At the PET-OMAD-S (machine-learned potential) level, Hf$_{3}$B$_{2}$ in #194 shows a cell volume (10 atoms) of 166.2 Å³ and a volume per atom of 16.62 Å³.